Q: What does DFT-r2SCAN give for SnZn2Mg6 in No. 71?
A: The avg. Bader charge (Mg) is 1.34 e, the avg. Bader charge (Zn) is -2.55 e and the avg. Bader charge (Sn) is -2.95 e.

Q: What does DFT-r2SCAN give for ScRb2Si4O10F in No. 87?
A: The electron Fröhlich parameter αe is 2.69, the electron-polaron binding energy Eb is 177 meV, the polaronic electron mass is 0.89 mₑ, the hole Fröhlich coupling constant is 7.85 and the effective longitudinal optical phonon frequency is 63 meV.

Task: estimate the DFT-r2SCAN result for In8CuLa2 in No. 123.
Answer: La 5d orbital occupancy per atom 2.5, occupied La 5d band centre relative to EF -2.27 eV, La 4f orbital occupancy per atom 0.1, occupied La 4f band centre relative to EF -1.18 eV, Cu 3d orbital occupancy per atom 9.7 and occupied Cu 3d band centre relative to EF -3.44 eV

Task: estimate the DFT-r2SCAN result for Sc2Ni2Ag in P4/mbm.
Answer: modulus of the nickel nuclear quadrupole coupling e²Qq/h 19.7 MHz, highest-frequency Ni NQR line 9.86 MHz, Ag-site Vzz 11.8 ×10²¹ V/m² and Ag-site field-gradient asymmetry parameter 0.00

Q: What does PET-MAD-S 1.6 (machine-learned potential) give for Ca2MoO4 in I4/mmm?
A: The volume is 12.9 A^3/atom.

Q: What does optB88-vdW give for the (001) surface of Pt3Cu4 in I4/mmm (12.1 Å film) (remark: doubtful: it includes the strain energy of another functional's geometry)?
A: The specific surface energy is 2.04 J/m².

Q: What does DFT-r2SCAN give for AuNi2Se3 in No. 164?
A: The calculated electronic band gap is 0.00 eV.

Q: What does DFT-r2SCAN give for Ga2Li2KGe2 in No. 166?
A: The CIE 1976 lightness is 72, the redness (a*) is 0.00, the colour coordinate b* is 0.00 and the C* is 0.00.